When Ta2SiP3 (P-4m2) is calculated with r²SCAN, the unit-cell volume is 89.93 Å³ and the number of formula units Z is 1.